Computed values

tetragonal Ag$_2$S$_4$W in I$\bar{4}$2m by HSE06+D3 => unit-cell volume 320.7 Å³, number of formula units Z 2
rhombohedral CuIn$_2$Ni$_5$ in R$\bar{3}$m by r²SCAN+rVV10 => unit-cell volume (hexagonal axes, Z = 3) 302.7 Å³
tetragonal P$_2$PbSi in I$\bar{4}$2d by hybrid DFT (HSE06) => unit-cell volume 359.1 Å³, number of formula units Z 4, volume per atom 22.44 Å³
orthorhombic Rh$_2$Sn in Pnma by DFT (r2SCAN) => unit-cell volume (Z = 4) 188.8 Å³, volume per atom 15.73 Å³
triclinic CrMo$_2$Ni$_3$O$_{12}$ in P$\bar{1}$ by r²SCAN+D4 => unit-cell volume (Z = 2) 431.3 Å³
rhombohedral Cd$_5$SeTe$_4$ in R3m by r²SCAN+D3(BJ)-ATM => unit-cell volume (hexagonal axes) 1003 Å³, number of formula units Z 3, volume per atom 33.44 Å³
monoclinic Cs$_3$CuS$_4$Ti in C2 by DFT (r2SCAN) => unit-cell volume 625.0 Å³, number of atoms in the cell 18, volume per atom 34.72 Å³
tetragonal AuMg$_2$Sn in P4/mmm by vdW-DF3-opt2 => unit-cell volume 82.70 Å³, number of formula units Z 1
HfO$_4$Zr in Cmmm by SevenNet-0+D3(BJ) (machine-learned potential) => unit-cell volume 154.1 Å³, number of atoms in the cell 12, volume per atom 12.84 Å³
tetragonal ClFHgTl$_2$ in I$\bar{4}$m2 by DFT (LDA) => unit-cell volume (Z = 2) 266.5 Å³
orthorhombic Al$_3$Mo$_2$Sr$_3$ in Cmcm by DFT (r2SCAN) => unit-cell volume 946.6 Å³, number of formula units Z 4
orthorhombic O$_5$TiTlV in Pna2$_1$ by r²SCAN+U => unit-cell volume (64 atoms) 976.0 Å³